First-principles data

* orthorhombic Ni1 P1 W1 (Pnma): DFT (r2SCAN) net magnetization 0.00 Bohr magnetons per atom
* tetragonal C3 Hf1 Ti2 (I4/mmm): DFT (LDA) atomic volume 10.5 Å³/atom
* cubic Ba2 Br6 Hg1 (Fm-3m): DFT (r2SCAN) density 5.42 g/cm^3, signed distance to the hull of all other phases (positive above) 168 meV/atom, cohesive energy E_c 3.11 eV atom⁻¹
* orthorhombic Bi2 Br1 O4 Tl1 (Amm2): r2SCANh net magnetization 0.00 Bohr magnetons per atom
* NaMgSb (Pnma): hybrid DFT (HSE06) formation enthalpy -0.61 eV atom⁻¹
* AlBP2 (Pm), +1% uniaxial strain along [001]: mBJ hole eff. mass (directional harmonic avg.) 0.420 m_e
* MgGeN2 (Pmc21): r2SCAN+rVV10 density 4.46 g/cm^3, signed distance to the hull of all other phases (positive above) 38 meV/atom, cohesive energy E_c 4.62 eV atom⁻¹; vs observed: MgGeN2 (Pna21): density 4.41 g/cm³ (X-ray density, X-ray powder diffraction)
* YAgMnBr6 (Pnn2): r2SCAN+U+rVV10 maximum local moment m_max 4.56 μ_B, μ_0M_s 0.00 T, energy of the lowest non-ferromagnetic order relative to the ferromagnetic state -1 meV per magnetic atom